Q: What does r2SCAN+rVV10 give for tetragonal HfSiO4(100) on tetragonal PbTiO3(100)?
A: The interface separation energy is 1.61 J/m², the shortest interatomic distance across the interface is 1.90 Å and the interface dipole potential is 1.78 eV.

Task: estimate the DFT-r2SCAN result for AgHf2TeO8 (Cmmm, orthorhombic).
Answer: Néel temperature 46 K, T_MFA 171 K and θ_CW -162 K

Task: estimate the r2SCAN+rVV10 result for CrSeBr (chromium selenide bromide) (Pmmn, orthorhombic).
Answer: depth of the opposite-spin VBM below the overall VBM 0.09 eV and CBM offset between the two spin channels 1.43 eV

Q: What does r2SCAN+rVV10 give for Ba2TeSe4 (P2_1/m, monoclinic)?
A: The m_e* is 0.47 mₑ.

Task: estimate the PBEsol on HSE06 bands + SOC result for valence-band holes in γ-indium monoselenide (R3m, rhombohedral).
Answer: maximum phonon energy 28 meV

Q: What does DFT-r2SCAN give for CsAsCl4 (Pbcm, orthorhombic)?
A: The density ρ is 2.85 g cm⁻³, the formation energy with respect to competing phases is 36 meV/atom and the E_coh is 2.78 eV/atom.

Q: What does DFT-r2SCAN give for Rb2FeTe3O12 (R-3m, rhombohedral)?
A: The electric field gradient (EFG) V_zz at rubidium nuclei is 1.11 ×10²¹ V/m², the asymmetry parameter of the electric field gradient at Rb is 0.52, the magnitude of the Rb quadrupole coupling constant is 3.59 MHz, the frequency of the uppermost Rb NQR line is 1.87 MHz, the electric field gradient (EFG) V_zz at iron nuclei is 5.17 ×10²¹ V/m² and the asymmetry parameter of the electric field gradient at Fe is 0.26.

Task: estimate the r2SCAN shifted to the HSE06 gap result for Ag2Cu2NpS4 (C2/m).
Answer: RI at 589 nm (20° from the c axis) 3.23, index of refraction at 589 nm along a principal axis tilted 31° from b 3.47 and refractive index at 589 nm for light polarized at 56° to a 3.67

Task: estimate the DFT-r2SCAN result for Zr2Ni2In (Cmmm, orthorhombic).
Answer: density of states N(E) averaged over approximately E_F ± 0.2 eV 0.634 states/eV per atom

Q: What does DFT-r2SCAN give for Ho2Cu(SO4)2(TeO3)2 (P-1) (at 600 K)?
A: The cubic-to-harmonic force ratio in percent at classical thermal displacements is 19, the Γ_4ph as a percentage of Γ_total for heat-carrying phonons is 24 and the Wigner coherence term as a percentage of total κ_L is 33.

Q: What does r2SCAN+rVV10 give for Cmcm BaPd(010) on R-3m RbLaSe2(10-14)?
A: The shortest interatomic distance across the interface is 3.14 Å and the interface dipole potential is -0.32 eV.

Q: What does DFT-r2SCAN give for K3GeO3(NH2) (P-1, triclinic) (at T = 300 K)?
A: The κ_ph is 1.5 W/m-K, the lattice contribution to thermal conductivity in the isotopically pure limit is 1.5 W/m-K, the phonon thermal conductivity for a grain size of 100 nm is 1.3 W/m-K, the lattice thermal diffusivity is 0.75 mm²/s, the heat capacity at constant volume (C_v) is 1.99 MJ/(m³ K) and the specific-heat-weighted anharmonic phonon linewidth in percent of frequency is 5.2.

Q: What does DFT-PBEsol give for orthorhombic perovskite strontium stannate (Pnma, orthorhombic) (shear strain of +5.4% between the [001] and [010] directions)?
A: The directionally averaged hole effective mass (harmonic mean) is 1.849 mₑ, the energy relative to the unstrained structure is 9.590 meV/atom and the shearing stress is 4.274 GPa.

Task: estimate the DFT-r2SCAN result for La4IrSi3 (Pmm2, orthorhombic).
Answer: distance between the nearest iridium and silicon atoms 2.48 Å, shortest Si–Si distance 2.49 Å, distance between the nearest lanthanum and iridium atoms 3.10 Å and distance between the nearest lanthanum and silicon atoms 3.12 Å

Task: estimate the DFT-r2SCAN result for Nd4B4O11F2 (C2/c, monoclinic).
Answer: wavenumber of the most intense infrared band 1266 cm^-1, integrated intensity of the strongest infrared absorption band 2929 km/mol, combined IR intensity of all vibrational modes 17857 km/mol and frequency of the highest polar LO mode 1392 cm^-1

Q: What does r2SCAN+U give for CuTiO3 (copper titanate) (C2/m, monoclinic)?
A: The lowest zone-centre optical mode frequency is 122 cm^-1.